compound; symmetry; method; result
Li2Ba2Ir2O9 (lithium barium iridium oxide); No. 164; r2SCAN; cell volume (15 atoms) 201.2 Å³
K3Mn2Si2O8; No. 5; PBE; "cell volume 491.7 Å³; number of formula units Z 2"
intermetallic Ni2CuAl5; No. 160; PBEsol; cell volume (hexagonal axes, Z = 3) 327.2 Å³
WMo6Re2C9 (tungsten molybdenum rhenium carbide); No. 150; r2SCAN; cell volume (Z = 1) 184.3 Å³
intermetallic ScZr3; No. 59; r2SCAN; "cell volume 188.6 Å³; number of atoms in the cell 8; volume per atom 23.57 Å³"
PuPd3C (plutonium palladium carbide); No. 221; HSE06; "cell volume 79.37 Å³; number of atoms in the cell 5; volume per atom 15.87 Å³"
intermetallic TaNb2Mo3; No. 123; PBEsol; cell volume (6 atoms) 97.78 Å³
WRuNi2; I-4m2; PBEsol; "cell volume 99.43 Å³; number of formula units Z 2"
intermetallic RuCuAl; No. 216; PBE; cell volume (Z = 4) 194.6 Å³
intermetallic Sc2Ni; No. 227; r2SCAN; cell volume (Z = 32) 1756 Å³
wurtzite InSb; No. 186; r2SCAN; "cell volume (4 atoms) 140.9 Å³; volume per atom 35.23 Å³"
rock-salt CaSe; -; r2SCAN+rVV10; cell volume (8 atoms) 206.2 Å³
Ti3Sb2Te; No. 194; r2SCAN; cell volume (12 atoms) 268.4 Å³
CeCrF6; I4/m; r2SCAN; "cell volume 288.0 Å³; number of atoms in the cell 16; volume per atom 18.00 Å³"
Na2NiAl10O17 (sodium nickel aluminum oxide); No. 160; r2SCAN; "cell volume (hexagonal axes) 920.7 Å³; number of atoms in the cell 90"
In3I2Br; No. 187; PET-OMAD-S (machine-learned potential); cell volume (Z = 1) 224.2 Å³
KCoSbO4; R-3; PBE+U; "cell volume (hexagonal axes) 728.3 Å³; number of formula units Z 6"
Li3SnSb3Te6Se; No. 146; r2SCAN; "cell volume (hexagonal axes) 1218 Å³; number of formula units Z 3"
B2 RhAl; No. 221; PBEsol; "cell volume 26.26 Å³; number of formula units Z 1"
rock-salt AgCl; -; LDA; "cell volume 153.8 Å³; number of atoms in the cell 8"
MgSc2Zn; Fm-3m; SevenNet-l3i5 (machine-learned potential); cell volume (16 atoms) 333.7 Å³
Ir2RhTe8 (iridium rhodium telluride); No. 2; r2SCAN; "cell volume 274.6 Å³; number of atoms in the cell 11"
NbRu2Al; Fm-3m; r2SCAN; "cell volume 235.1 Å³; number of formula units Z 4"
NdAlSi2 (neodymium aluminum silicide); No. 164; PBEsol; "cell volume 159.7 Å³; number of atoms in the cell 8"
Co2CrGaO6 (cobalt chromium gallium oxide); No. 146; PBEsol; "cell volume (hexagonal axes, Z = 3) 268.9 Å³; volume per atom 8.963 Å³"
Ta2RuPt; I4/mmm; r2SCAN; cell volume (8 atoms) 127.4 Å³
MnCrF4 (manganese chromium fluoride); No. 65; PBEsol; "cell volume 150.0 Å³; number of formula units Z 2"
intermetallic RhIn2; No. 225; LDA; "cell volume 241.2 Å³; number of formula units Z 4"
LiBC4N4; No. 215; r2SCAN; "cell volume 165.6 Å³; number of formula units Z 1"
V2Mo2O11 (vanadium molybdenum oxide); No. 9; r2SCAN; cell volume (120 atoms) 1577 Å³
witherite (BaCO3); No. 62; HSE06; cell volume (20 atoms) 308.8 Å³
SrTaAsO6; No. 149; HSE06; cell volume (Z = 1) 122.0 Å³